[r2SCAN+rVV10] a-Ge22Sb10Te29Se39 (at.%) (remark: a learned potential made the glass; this method failed its lab check; its conductivities tend to be low): harmonic Allen-Feldman heat conductivity at 300 K = 0.132 W m⁻¹ K⁻¹, heat diffusivity at 300 K = 0.108 mm²/s
[r2SCAN+rVV10] amorphous Al39Hf25Sr21Y15 oxide (remark: a learned potential made the glass; this method failed its lab check; its conductivities tend to be low): harmonic Allen-Feldman heat conductivity at 300 K = 0.766 W m⁻¹ K⁻¹, heat diffusivity at 300 K = 0.335 mm²/s
[r2SCAN+rVV10] a-In2O3-ZnO (molar ratio 88.7:11.3) (remark: a learned potential made the glass; this method failed its lab check; its conductivities tend to be low): harmonic Allen-Feldman heat conductivity at 300 K = 0.805 W m⁻¹ K⁻¹, heat diffusivity at 300 K = 0.325 mm²/s
[r2SCAN+rVV10] a-S60As40 (remark: a learned potential made the glass; this method failed its lab check; its conductivities tend to be low): harmonic Allen-Feldman heat conductivity at 300 K = 0.197 W m⁻¹ K⁻¹, heat diffusivity at 300 K = 0.139 mm²/s